Calculated properties

NaCl-type cesium hydride
functional: PET-OMat (a learned potential that was trained on PBE), at its own relaxed structure and not DFT's
cell volume V: 267.4 Å³
number of atoms in the cell: 8

rhombohedral TiCr2BeO6 [#146]
functional: r2SCAN+U
cell volume V (hexagonal axes): 286.2 Å³
number of atoms in the cell: 30

NiAgCu2 [P4/mmm]
functional: EAM (force field)
cell volume V: 53.31 Å³
number of atoms in the cell: 4

monoclinic CoCd31O16Te16 [#5]
functional: DFT (r2SCAN)
cell volume V: 3016 Å³
number of atoms in the cell: 128

monoclinic Cd2PtPd2Se8 [#12]
functional: DFT (PBEsol)
cell volume V: 584.9 Å³
number of atoms in the cell: 26
volume per atom: 22.50 Å³

monoclinic Pb4S3Se [#11]
functional: hybrid DFT (HSE06)
cell volume V: 436.6 Å³
number of formula units Z: 2

BeCdSi2As4 [I-42m]
functional: hybrid DFT (HSE06)
cell volume V: 339.4 Å³
number of formula units Z: 2

rhombohedral AgPdSrMg [#160]
functional: DFT (PBEsol)
cell volume V (hexagonal axes): 286.3 Å³
number of atoms in the cell: 12

CrRu2In [R-3m]
functional: SevenNet-l3i5 (machine-learned potential)
remark: not the ground state
cell volume V (hexagonal axes, 12 atoms): 181.7 Å³

orthorhombic Mg2Pb8TeS5Se4 [#38]
functional: PET-OMat-S (machine-learned potential)
cell volume V: 1109 Å³
number of formula units Z: 2
volume per atom: 27.72 Å³

K2TiSi4O11 [I4]
functional: DFT (r2SCAN)
cell volume V: 993.6 Å³
number of atoms in the cell: 72

calcium carbide-III [#12]
functional: DFT (PBEsol)
cell volume V: 187.7 Å³
number of atoms in the cell: 12